* AlSn2Bi (space group Pmn21): r²SCAN+rVV10 conventional cell volume 2672 Å³, number of atoms in the cell 80
* monoclinic Cu4Al7SbO16 (space group P2/m): r²SCAN+U unit cell volume (Z = 1) 276.1 Å³
* LaO (space group Fm-3m): PET-OMAD-S (machine-learned potential) unit cell volume (8 atoms) 134.8 Å³
* BaLuCuS3 (space group Cmcm): r2SCAN volume of the conventional unit cell (24 atoms) 537.6 Å³
* monoclinic Ba2Ca2SiGeTe8 (space group Pm): PBEsol cell volume V 470.5 Å³, number of formula units Z 1, volume per atom 33.61 Å³
* orthorhombic RaHfSe3 (space group Pnma): r²SCAN+rVV10 volume of the unit cell (Z = 4) 582.2 Å³
* rhombohedral Mo3Te5Se (space group R3): rVV10 unit-cell volume (hexagonal axes, 27 atoms) 703.7 Å³, volume per atom 26.06 Å³
* triclinic Ni2In2O5 (space group P-1): r²SCAN+U unit cell volume 420.8 Å³, number of formula units Z 4
* cubic Y4NO3 (space group Pm-3m): TPSS volume of the conventional unit cell (8 atoms) 111.9 Å³
* A15 Mo3Ga (space group Pm-3n): PBEsol conventional cell volume (Z = 2) 118.7 Å³, volume per atom 14.84 Å³
* PtSeTe (space group P3m1): optB88-vdW unit-cell volume (3 atoms) 72.03 Å³
* tetragonal Mo5Ru (space group P4/mmm): OFR2 cell volume V 91.16 Å³, number of atoms in the cell 6
* rhombohedral NiPd (space group R-3m): PET-OMat-S (machine-learned potential) conventional cell volume (hexagonal axes) 79.53 Å³, number of formula units Z 3, volume per atom 13.26 Å³
* Nb2RuC (space group P63/mmc): PET-OMat-S (machine-learned potential) volume of the conventional unit cell 113.1 Å³, number of atoms in the cell 8
* tetragonal Zr2Ag (space group I4/mmm): r2SCAN volume of the conventional unit cell (Z = 2) 127.8 Å³
* trigonal La2AgIn3 (space group P3m1): r²SCAN+SOC unit-cell volume 166.9 Å³, number of formula units Z 1